Calculated properties

With PET-MAD-S 1.6 (machine-learned potential), we obtain for K3ZnF6 in P-1 (+3% biaxial strain in the (001) plane) a lowest optical phonon at the zone centre (negative if imaginary) of 26.94 cm⁻¹.

With r²SCAN, we obtain for La4Rh3 on 3C-SiC(001) an interface energy of 1.43 J/m².